DFT (r2SCAN) predicts that CaLa2ZrSe6 (Pnnm, No. 58) has a formation energy from the elements of -2.01 eV atom⁻¹.
HSE06 + spin-orbit coupling predicts that conduction electrons in thorium(IV) oxide (Fm-3m, No. 225) has a thermoelectric power (TEP) at 300 K with doping of 1e+18 per cubic centimetre of -771 uV/K, a thermoelectric power (TEP) at 300 K with doping of 1e+19 per cubic centimetre of -573 uV/K, a thermoelectric power (TEP) at 300 K with doping of 1e+20 per cubic centimetre of -376 uV/K and a thermoelectric power (TEP) at 300 K with doping of 1e+21 per cubic centimetre of -188 uV/K.
r2SCAN+U gives ilmenite-type MgGeO3 (R-3) a minimum anti-site pair energy of 1.94 eV.
r2SCAN+D4 gives K2Mn(SO4)2·2H2O (P-1) a local spin moment on Mn of 4.24 Bohr magnetons.
r2SCAN shifted to the HSE06 gap + spin-orbit coupling gives AcH2At (P-3m1, No. 164) a theoretical absorption onset energy minus bandgap of 0.61 eV, an energy at which direct absorption first reaches 10 per micrometre of 3.42 eV, a direct absorption coefficient at 589 nm of 0.00 per μm and a theoretical maximum power conversion efficiency of a 0.5 μm thick solar cell from direct absorption of 2.7 %.
DFT (r2SCAN) predicts that ThAgPO (P4/nmm, No. 129) has a bulk/shear modulus ratio of 1.92, a P-wave velocity VP of 4.83 km/s, a transverse elastic wave velocity vt of 2.68 km/s, a mean sound velocity vm of 2.98 km/s, a characteristic Debye temperature Θ of 342 K and a lower limit of lattice thermal conductivity of 0.84 W/(m K).
r2SCAN with HSE06 band edges predicts that Ge(B) in barium borophosphate (P3221, No. 154) (remark: further charges may be stable) has a (+/−) transition level above the valence band of 3.63 eV and a (+/−) transition level below the conduction band of 3.90 eV.
r2SCAN+rVV10 predicts that RbGaSbH (P3m1, No. 156) has an ab-plane effective electron mass of 0.062 m_e and an electron effective mass along c of 0.64 m_e.
PET-OMAD-S (machine-learned potential) gives Nb2TiSiC4 (P3m1, No. 156) (remark: without LO-TO splitting) a highest phonon wavenumber at q = 0 (without LO–TO splitting) of 712 cm^-1.
DFT (r2SCAN) gives Ti5CoZn4 (P4/mmm, No. 123) a B0 of 122 GPa.
r2SCAN with HSE06 band edges predicts that interstitial O in Ba2Ti4O9F2 (C2/m) (in the growth that favours it most) (remark: further charges may be stable) has a formation energy in the +2 charge state with the Fermi level at the valence band maximum of 0.26 eV, a formation energy in the 0 charge state with the Fermi level at the valence band maximum of 1.97 eV, a formation energy in the -1 charge state with the Fermi level at the valence band maximum of 4.79 eV and a formation energy in the -2 charge state with the Fermi level at the valence band maximum of 6.99 eV.
HSE06 + spin-orbit coupling predicts that hole transport in CuP10 (P-1, No. 2) has a thermoelectric power (TEP) at 900 K with doping of 1e+18 per cubic centimetre of 685 uV/K, a thermoelectric power (TEP) at 900 K with doping of 1e+19 per cubic centimetre of 487 uV/K, a thermoelectric power (TEP) at 900 K with doping of 1e+20 per cubic centimetre of 288 uV/K and a thermoelectric power (TEP) at 900 K with doping of 1e+21 per cubic centimetre of 84 uV/K.
r2SCAN + spin-orbit coupling predicts that CsSnSe3 (P-1, No. 2) (remark: The undoped crystal's own electrons and holes change the coefficient by 10 μV/K or more up to 10¹⁸ per cm³ at 900 K, and the second set's often at heavier doping and lower temperature too. Those values hang on the gap, and on giving electrons and holes the same relaxation time. r2SCAN usually makes a gap too narrow. HSE06 gives these bands a gap of 1.89 eV) has an undoped Seebeck coefficient at 900 K of -575 uV/K.
DFT (r2SCAN) predicts that Mn2Ir (Cmcm) (remark: without LO-TO splitting) has a highest phonon wavenumber at q = 0 (without LO–TO splitting) of 259 cm^-1.
DFT (r2SCAN) gives Sc3SiN (Pm-3m, No. 221) a L* of 63, a CIELAB a* (+ red, − green) of 10, a color parameter b* of -4 and a chroma C* of 11.
DFT (r2SCAN) predicts that Ag4Al3 (P-1, No. 2) has a real permittivity ε′ at 633 nm of -18 and an absorptive part ε2 of the complex permittivity for 633 nm light of 22.